DFT results

[r2SCAN+U+rVV10] CoMoTeO6 (P21212): crystal density = 5.44 g/cc, E_compound − E_competing phases = 12 meV/atom
[DFT (r2SCAN)] IrNiSi (P4/nmm, no. 129): density of states within about 0.2 eV of the Fermi energy = 0.770 states/eV per atom
[SevenNet-0 (machine-learned potential)] Sc4ZrO4 (I4/m): C44 = 59.05 GPa, Poisson's ratio (Hill) = 0.345, longitudinal sound velocity vl (polycrystalline) = 7.083 km s⁻¹, isotropic aggregate VS = 3.449 km s⁻¹, θD from elastic constants = 487.8 K
[r2SCAN+SOC] Ca5Mo2N7 (P-1, no. 2) (remark: The undoped crystal's own electrons and holes change the coefficient by 10 μV/K or more up to 10¹⁸ per cm³ at 900 K, and the second set's often at heavier doping and lower temperature too. Those values hang on the gap, and on giving electrons and holes the same relaxation time. r2SCAN usually makes a gap too narrow. HSE06 gives these bands a gap of 2.20 eV; The holes are so heavy that they may hop rather than move in bands, which the calculation assumes): intrinsic conductivity normalised by the scattering time τ along the axis of highest σ at 900 K = 0.0011 ×10¹⁸ per Ω m s, second-highest principal conductivity over scattering time at 900 K without doping = 0.00075 ×10¹⁸ per Ω m s, undoped σ/τ along the least conducting axis at 900 K = 0.00024 ×10¹⁸ per Ω m s
[r2SCAN+U] TiWO4 (Cmmm, no. 65): mean atomic volume = 11.1 A^3/atom
[AMSET without the carriers' screening of phonons (r2SCAN's bands fitted to HSE06's, with spin-orbit coupling)] CdInSbTe (R3m, no. 160): Fröhlich scattering fraction for holes in the impurity-free crystal at 600 K = 91 %, ratio of the maximum p-type power factor along the best axis to the worst-axis power factor at the same carrier concentration (AMSET, 600 K) = 1.5, (S²σ)_max for hole doping along the highest-PF axis (AMSET, T = 600 K) = 18.2 μW/(cm K²), AMSET electrical conductivity at 600 K for a hole concentration of 10¹⁹ cm⁻³ = 103 S/cm, hole drift mobility μ computed using AMSET at a carrier density of 10¹⁹ cm⁻³ and 600 K = 64 cm²/(V s)
[DFT (r2SCAN)] VW3B4 (Pmm2, no. 25): Drude plasma energy ħΩ_p = 6.24 eV, square root of the mean-square Fermi velocity = 6.10 ×10⁵ m/s, ρ0λ product = 8.42 ×10⁻¹⁶ Ω m², minimum plasma energy ħω_p = 5.70 eV, ħω_p (max) = 6.84 eV, product of bulk resistivity and mean free path (ρ0λ) along the optimal axis = 6.67 ×10⁻¹⁶ Ω m²
[HSE06+D3(BJ)] C7H8S (P2_1, no. 4), biaxially strained by +2.4% in the (010) plane: computed lowest direct band-gap energy E_dir = 4.686 eV, mh* (harmonic average over directions) = 5.752 m_e
[r2SCAN+U] ZnMnSiO5 (P-1, no. 2): energy above the convex hull = 76 meV/atom, crystal density = 4.60 g/cc
[PET-OMAD-S (machine-learned potential)] YCuHfS4 (Imma, no. 74): minimum optical phonon frequency ω_min at the Γ point (imaginary modes negative) = 49.45 cm^-1, orientation-averaged phonon thermal conductivity at 300 K = 2.646 W/m·K, average κL at 300 K (isotopically pure) = 2.652 W/m·K
[diffusion Monte Carlo on cohesion (with LDA's fixed nodes)] Al7Te10 (R32, no. 155): atomisation energy per atom calculated with diffusion QMC = 3.46 eV/atom
[DFT (r2SCAN)] Y3Au2In (P4/mmm, no. 123): G = 33.6 GPa, Young's modulus E = 88.7 GPa, ν = 0.32, crystal density = 8.86 g/cc, bulk modulus = 81.1 GPa, universal anisotropic index = 0.31
[r2SCAN+rVV10] C11H18INO (P-1, no. 2): average Bader volume of C = 9.7 Å3, average Bader volume of H = 5.9 Å3, average Bader volume of O = 16.6 Å3, average Bader volume of N = 8.6 Å3, average Bader volume of I = 52.5 Å3
[r2SCAN+rVV10] MgB7(010) (Imma)/BaH2(100) (Pnma): ideal work of separation = 1.49 J m⁻², shortest interatomic distance across the interface = 1.25 angstrom, interface dipole (ID) = 0.53 eV
[r2SCAN+rVV10] RbRuBrCl6 (P1): net magnetic moment μ = 0.00 μ_B/atom
[r2SCAN+SOC] Ca2Nb2O7 (Cmc21), electrons: Seebeck coefficient at 600 K and a carrier concentration of 1e+18 cm⁻³ = -711 μV K⁻¹, Seebeck coefficient at 600 K and a carrier concentration of 1e+19 cm⁻³ = -513 μV K⁻¹, Seebeck coefficient at 600 K and a carrier concentration of 1e+20 cm⁻³ = -316 μV K⁻¹, Seebeck coefficient at 600 K and a carrier concentration of 1e+21 cm⁻³ = -128 μV K⁻¹